r2SCAN run on Hf3PdSb7 in P2_1/m finished: formation energy = -0.5 eV atom⁻¹
r2SCAN+rVV10 run on PtPb3Bi in P42/mnm, (210) surface, ending in 2 Pb over Bi, half a plane of Pb, Bi, Pt, Pt and 2 Pb finished: work function φ = 4.0 eV
r2SCAN+rVV10 with HSE06 band edges run on ZrMo2O8 in C2/m, H at an interstitial site (H_{i}), at the defect's most favorable μ limit (remark: further charges may be stable) finished: defect formation energy of the +1 charge state for E_F at the valence band edge = -2.48 eV, defect formation energy of the 0 charge state for E_F at the valence band edge = 0.65 eV
r2SCAN run on Mg2Ti3O8 in C2/m finished: α_e = 3.44, electron polaron binding energy = 291 meV, m*_pol (electron) = 4.0 m₀, averaged LO-phonon energy E_LO = 82 meV
r2SCAN run on CoPtSi4 in P4/mmm finished: Co 3d orbital occupancy per atom = 8.1, DOS-weighted average of E − E_F over occupied Co 3d states = -2.71 eV, Pt 5d orbital occupancy per atom = 8.9, DOS-weighted average of E − E_F over occupied Pt 5d states = -5.37 eV, Si 3p orbital occupancy per atom = 2.7, DOS-weighted average of E − E_F over occupied Si 3p states = -5.02 eV
r2SCAN+rVV10 shifted to the HSE06 gap run on RbKGeSe3 in P-1 finished: refractive index at 589 nm for light polarized at 12° to a = 2.15, refractive index n for 589 nm light polarised nearly perpendicular to (010) = 2.24, refractive index n for 589 nm light polarised at 31° to the c axis = 2.27
r2SCAN+rVV10 shifted to the HSE06 gap run on C6H12FeN8O8 in P-1 finished: long-wavelength refractive index = 1.88, electronic dielectric constant = 3.55, refractive index at 589 nm = 2.02, zero-frequency electronic birefringence Δn(0) = 0.641, birefringence at a wavelength of 589 nm = 0.808, reciprocal dispersive power = 5.7
r2SCAN run on Y5Sc3 in Cmmm finished: average Bader charge of Y = 0.34 e, average Bader charge of Sc = -0.57 e
r2SCAN+rVV10 run on Cs2Cu2ZrSe4 in C222 finished: energy above the ground-state hull = 13 meV per atom, crystal binding energy relative to isolated atoms = 4.13 eV atom⁻¹, crystallographic density D_x = 5.26 g/cc
r2SCAN+SOC run on Sc10Ga3Bi3 in P-62m, neutral antisite Sc on the Bi sublattice (Sc_{Bi}), 32 atoms/cell finished: density of states within about 0.4 eV of the Fermi energy = 0.826 states/eV per atom
r2SCAN run on AgRhSe2 in P63/mmc finished: atomic volume = 22 Å^3/atom
r2SCAN run on Na2LiAlF6 in P2_1/c (remark: without LO-TO splitting) finished: highest Γ-point phonon frequency = 642 cm⁻¹
r2SCAN run on ZnAlCrS4 in Imma, at a temperature of 600 K finished: force from third-order IFCs as % of that from second-order IFCs at classical thermal displacements = 24, four-phonon scattering as a percentage of all scattering of heat-carrying phonons = 9, coherence contribution to lattice thermal conductivity in percent = 5
PBEsol run on MgAuAl4 in C2/m finished: atomic volume = 17 Å^3/atom
MACE-MPA-0 (machine-learned potential) run on BaIrRhO6 in P-31c finished: atomic volume = 16 Å^3/atom
HSE06 run on Cs2NaCoF6 in C2/m finished: max. abs. magnetic moment per Co atom (within atomic spheres) = 3.23 μ_B, max. abs. magnetic moment per F atom (within atomic spheres) = 0.11 μ_B
PBEsol run on Ta4N3 in I4/mmm, +2.4% strain applied along the [001] axis finished: lowest zone-centre optic mode frequency (negative when imaginary) = -54.63 cm⁻¹
r2SCAN+U run on Ca2MoO4 in Pbca finished: B_0 = 142 GPa
rev-vdW-DF2 run on HfPt4Se9Te in P3m1, neutral Pt vacancy (site 4 of 4), 45-atom cell, from the pure elements (remark: doubtful: it includes the strain energy of another functional's geometry) finished: formation energy E_f = 3.0 eV
r2SCAN run on Sr3Au5 in Cmcm finished: B_0 = 40 GPa
r2SCAN run on RbGd(SO4)2 in P2/c finished: atomic volume = 15 Å^3/atom
r2SCAN run on EuAg2Zn3 in P6/mmm finished: unscreened free-carrier plasma energy ħω_p = 5.74 eV, unscreened plasma energy (minimum over polarisation directions) = 5.42 eV, energy of the lowest plasmon mode = 9.55 eV, −ε′/ε″ (633 nm) = 0.96, α_s (opaque sample) = 27 %, luminous transmittance of a 10 nm thick film = 36 %
r2SCAN run on HfV2 in P6_3/mmc finished: calculated E_g (with SOC) = 0.00 eV; vs observed: HfV2 (C15 Laves (MgCu2 type), Fd-3m): band gap 0 eV (a metal, no gap)
r2SCAN run on TiNb in P2_1/m finished: Ti 3d orbital occupancy per atom = 2.9, DOS-weighted average of E − E_F over occupied Ti 3d states = -1.24 eV, Nb 4d orbital occupancy per atom = 4.4, DOS-weighted average of E − E_F over occupied Nb 4d states = -1.65 eV